Calculated properties

crystal	space group	method	result
Sn2HfS5Se	P3m1, trigonal	optPBE-vdW	volume of the unit cell (Z = 1) 220.4 Å³
Ga3AlP4	I-42m	r2SCAN+rVV10	volume of the unit cell 322.9 Å³; number of atoms in the cell 16
Pd2AuBi4	R-3m	PBEsol	volume of the unit cell (hexagonal axes) 513.2 Å³; number of formula units Z 3
SnNaCl3	Pm, monoclinic	SCAN	volume of the unit cell 160.2 Å³; number of formula units Z 1